Compound & Space group & Theory & Result \\
\hline
cubic Rh₂CuGe & Fm-3m & TM & unit cell volume (16 atoms) 208.0 Å³ \\
tetragonal LiO₄Cl & P4₂/nmc & MACE-MPA-0 (machine-learned potential) & unit cell volume 187.4 Å³; number of formula units Z 2; volume per atom 15.62 Å³ \\
orthorhombic ZrGaGe & Cmcm & r2SCAN & unit cell volume 219.8 Å³; number of atoms in the cell 12 \\
monoclinic AgBSeS & Cc & LDA & unit cell volume 302.2 Å³; number of formula units Z 4 \\
rhombohedral HoTaC₂ & R-3m & r2SCAN & unit cell volume (hexagonal axes, Z = 3) 155.6 Å³ \\
tetragonal LaZnSn₂ & P4/nmm & SevenNet-0 (machine-learned potential) & unit cell volume (Z = 2) 210.7 Å³; volume per atom 26.34 Å³ \\
hexagonal ZrN & P-6m2 & MACE-MPA-0 (machine-learned potential) & unit cell volume 24.83 Å³; number of formula units Z 1 \\
tetragonal HgBeSe₂ & I-42d & r2SCAN & unit cell volume (Z = 4) 357.8 Å³ \\
Li10Zn4O9 & P42/nmc & r2SCAN & unit cell volume (Z = 2) 431.9 Å³ \\
18R-SnSe2 & R-3m & BEEF-vdW & unit cell volume (hexagonal axes) 801.2 Å³; number of formula units Z 9 \\
tetragonal LaY₄Ga₅ & P4/mmm & PBEsol & unit cell volume 225.5 Å³; number of formula units Z 1; volume per atom 22.55 Å³ \\
tetragonal NaIr₄CdGe₄ & P4/mmm & r2SCAN & unit cell volume (Z = 1) 175.5 Å³ \\